DFT results

Task: estimate the DFT-r2SCAN result for Ca6PtAg in #38.
Answer: DOS at E_F 0.71 per eV per atom

Task: estimate the DFT (LDA) result for Nb2Co3Al3 in #99.
Answer: DOS within ~0.2 eV of E_F 0.719 states/eV per atom